Simulation summary

Ti2VPd [P42/mmc]
functional: DFT-r2SCAN
volume of the conventional unit cell (8 atoms): 122.7 Å³

AgCuO [Cmme]
functional: r2SCAN+U
volume of the conventional unit cell: 181.7 Å³
number of atoms in the cell: 12